r²SCAN+rVV10 with HSE06 band edges gives the tetragonal ThOTe(001)/cubic GaAs(110) interface, lattice match 2 a valence band offset E_v(film) − E_v(substrate) of -0.275 eV and a conduction band offset E_c(film) − E_c(substrate) of -1.04 eV. r²SCAN predicts that RbIrS2 (rubidium iridium sulfide) (R-3m) has an energy above the convex hull of 0.0 meV per atom, an atomization energy per atom of 4.28 eV/atom, a ρ of 6.73 g/cm3 and a formation energy with SOC of -0.840 eV/atom. r²SCAN predicts that intermetallic TaW2 (Fmmm) has an interband ε_2 at 3 eV of 19 and an interband ε_2 at 5 eV of 18. r²SCAN gives intermetallic CaPd2Al3 (P6/mmm) a C11 of 171 GPa, a C12 of 63.5 GPa, a C13 of 71.6 GPa, a C33 of 205 GPa and a C44 of 59.6 GPa. PBEsol+DMFT gives MoSi (molybdenum silicide) (Cmcm) a highest long-lived on-site d-electron moment in the paramagnetic (PM) phase of 0.104 μ_B, a maximum instantaneous local moment of a d shell of 1.712 μ_B and a m*/m_band of 1.117. r²SCAN+rVV10 predicts that NpBr3Cl (Pmma) has a V_zz(Cl) of 4.62 ×10²¹ V/m², a Cl-site field-gradient asymmetry parameter of 0.05, a Cl NQCC (absolute value) of 9.12 MHz and a highest Cl NQR frequency of 4.56 MHz. r²SCAN+rVV10 with HSE06 band edges predicts that Fm-3m CaF2(111) on Pbam Ca2SnO4(010) has a valence band offset E_v(film) − E_v(substrate) of -2.72 eV and a conduction band offset E_c(film) − E_c(substrate) of 2.30 eV. r²SCAN gives intermetallic MgHf2Ga2 (P4/mbm) a mean ε2 over 800–2500 nm (interband only, no Drude term) of 35.